Task: estimate the r2SCAN+rVV10 result for the 2D heterostructure In2Se3-tet/WTe2.
Answer: interlayer binding energy 14.49 meV/Å^2, interfacial distance 3.697 Å and potential step due to the interface dipole 0.074 eV

Q: What does r2SCAN+rVV10 fit to orders give for monoclinic K2CrSe3 [C2/c, no. 15]?
A: The width of the magnon spectrum from mapping the energies of magnetic orders onto a spin model is 118 meV, the Curie-Weiss temperature from energy mapping is 229 K, the mean-field Curie temperature from energy mapping is 229 K and the spin-wave stiffness D from energy mapping is 65 meV Å².

Q: What does HSE06 give for monoclinic lithium oxalate [P21/c, no. 14]?
A: The computed smallest direct gap is 5.21 eV.

Task: estimate the r2SCAN+rVV10 result for monoclinic CsTl3Se2 [C2/m, no. 12].
Answer: occupied Se 4p band centre relative to the VBM -1.88 eV

Task: estimate the r2SCAN result for orthorhombic Pd14CuGe [Amm2, no. 38].
Answer: palladium 4d density of states at the Fermi energy per eV per palladium atom 1.20, copper 3d density of states at the Fermi energy per eV per copper atom 0.22, germanium 4s density of states at the Fermi energy per eV per germanium atom 0.11 and germanium 4p density of states at the Fermi energy per eV per germanium atom 0.24

Task: estimate the PBEsol result for LiAg3I4 [I-42m].
Answer: mh* (harmonic average over directions) 0.511 m₀, isotropic shear modulus μ (Hill approximation) 5.77 GPa, modulus of elasticity (Hill average) 16.14 GPa, C11 30.58 GPa and C12 24.20 GPa

Task: estimate the r2SCAN with HSE06 band edges result for a V_O center in monoclinic LaBiO4 [C2/c, no. 15] (Wyckoff site 8f, x = 0.16, y = 0.29, z = 0.66) (remark: further charges may be stable).
Answer: (2+/+) CTL above the VBM 1.28 eV, (2+/+) CTL below the CBM 1.17 eV, (+/0) CTL above the VBM 1.38 eV and (+/0) CTL below the CBM 1.07 eV

Task: estimate the r2SCAN+rVV10 result for YMg2Bi2 [P-3m1].
Answer: ρλ product along the least favorable axis 225 ×10⁻¹⁶ Ω m²